First-principles data

| Formula | Space group | Case | Method | Result |
|---|---|---|---|---|
| CaMg13 | Fm-3c | - | r2SCAN | interband ε2 (0.5 eV) 188; interband ε2 (0.75 eV) 145; interband ε2 (1 eV) 76; interband ε2 (1.25 eV) 59; interband ε2 (1.5 eV) 35; interband ε2 (2 eV) 13 |
| MgMnZn₆ | Pmm2, No. 25 | - | r2SCAN | net moment 0.5 μB/atom |
| HfZr3C2 | R-3m | - | r2SCAN, harmonic | lowest optical phonon at Γ (negative if imaginary) by r2SCAN 134 cm⁻¹; highest phonon at Γ without the LO shift by r2SCAN 627 cm⁻¹; lowest phonon among the waves that double the cell (negative if imaginary) by r2SCAN 67 cm⁻¹; most imaginary phonon (negative, or 0 if there is none) by r2SCAN 0 cm⁻¹; top of the phonon spectrum by r2SCAN 628 cm⁻¹; mean phonon frequency by r2SCAN 300 cm⁻¹ |
| B1 rubidium fluoride | - | holes | HSE06 + spin-orbit coupling | Seebeck coefficient at 900 K (doping 1e+18 per cm³) 988 μV/K; Seebeck coefficient at 900 K (doping 1e+19 per cm³) 789 μV/K; Seebeck coefficient at 900 K (doping 1e+20 per cm³) 591 μV/K; Seebeck coefficient at 900 K (doping 1e+21 per cm³) 392 μV/K |
| Ba2PbSi2O7 | I4/mmm | at 10 GPa | PET-OMAD-S (machine-learned potential) | volume 11 Å³/atom |
| BaGeP₂ | I4̄2d, No. 122 | - | PBEsol | lowest optical phonon at the zone centre (negative if imaginary) 69.43 cm⁻¹ |
| BaPbHf₂(BO₃)₄ | R32, No. 155 | - | r2SCAN | computed band gap 4.9 eV |
| CaGaAl | C2/m, No. 12 | - | r2SCAN | elastic constant (C46) 4.2 GPa |
| Ni₂PdF₆ | P4₂/mnm, No. 136 | - | HSE06 | computed least direct gap 3.95 eV |
| CrMn₅Co₂ | I4/mmm, No. 139 | - | r2SCAN | wavelength (dip in reflectance) 560 nm; reflectance (dip in reflectance) 52 % |
| BeCd₃S₄ | P4̄3m, No. 215 | - | r2SCAN | Poisson's ratio (Hill average) 0.342; longitudinal speed of sound in a polycrystal 4.771 km/s; transverse speed of sound in a polycrystal 2.337 km/s; elastic Debye temperature 278.1 K |
| Pb₂Cu(OH)₂Br₃ | I4₁/acd, No. 142 | - | r2SCAN+rVV10 | energy above hull 3 meV/atom; cohesive energy 3.55 eV/atom; density 6.35 g/cm³; formation energy with spin-orbit coupling -0.969 eV/atom |